First-principles data

Crystal; Symmetry; Functional; Remark; Total magnetic moment [μB per formula unit]
orthorhombic magnesium orthovanadate; Cmce, no. 64; PBEsol; -; 0.00
orthorhombic antimony selenoiodide; Pnma, no. 62; optB86b-vdW; -; 0.00
rhombohedral BiRuSc2O6; R3, no. 146; LAK; another spin order may be lower; 1.0
rhombohedral rubidium lead fluoride; R3c, no. 161; HSE06; -; 0.00
CoZn3; I4/mmm; r2SCAN; -; 0.00
hexagonal CoAlB; P-62m, no. 189; r2SCAN; -; 0.00
orthorhombic Sr3Mn2O5; Immm, no. 71; SCAN+rVV10; another spin order may be lower; 6.81
monoclinic LiMn2N2F2; Cm, no. 8; PBE; not the ground state; 7.0
tetragonal Sc2Rh5CuB2; P4/mmm, no. 123; r2SCAN; -; 0.00
CdI2-type titanium dichloride; -; PBE; in its own antiferromagnetic order; 0.00
hexagonal strontium molybdate(IV); P6_3/mmc, no. 194; r2SCAN; -; 0.00
hexagonal AgZnSiO2(BO3); P6_5, no. 170; r2SCAN; -; 0.00
monoclinic MgCd5Sn6As12; C2, no. 5; HSE06; -; 0.00
orthorhombic La3Cu2Sn2; Immm, no. 71; r2SCAN; -; 0.80
orthorhombic As2TeSe2; Cmc2_1, no. 36; r2SCAN+rVV10; -; 0.00
tetragonal La2NiSnO6; P4/mmm, no. 123; AM05; -; 0.43
orthorhombic RbKMgCl4; Pnma, no. 62; r2SCAN; -; 0.00
Ba5Eu2Pd13; P-3m1; PBE+U; another spin order may be lower; 14.22
orthorhombic Mg2TaN3; Cmc2_1, no. 36; HSE06; -; 0.00
tetragonal Mn2GeAl; P4/mmm, no. 123; r2SCAN; other calculations of this phase find no net moment; 4.60
Zr4Fe2Ga5; P2/m; r2SCAN; -; 2.93
Mn4NiAl5; P4/mmm; PBEsol; other calculations of this phase find no net moment; 8.73
tetragonal BaLa2S4; I-42d, no. 122; r2SCAN; -; 0.00
trigonal CuBe4; P-3m1, no. 164; r2SCAN; -; 0.00
rhombohedral EuCa6; R-3, no. 148; PBEsol; another spin order may be lower; 7.47
rhombohedral Ca2Be(N3)N2; R-3m, no. 166; PBE; -; 1.00
Ge-fresnoite (barium titanium germanate); P4bm, no. 100; r2SCAN; -; 0.00
Ce4BiO4Cl; Cmmm; r2SCAN+rVV10; -; 4.0
tetragonal Sc2CoRu; P4/mmm, no. 123; r2SCAN; -; 0.00
monoclinic AgGaP2S6; C2, no. 5; r2SCAN+D4; -; 0.00
tetragonal Tm2Ru; I4/mcm, no. 140; r2SCAN; 4f moments left out; 0.00
orthorhombic MnZr2N3; Immm, no. 71; r2SCAN; -; 0.00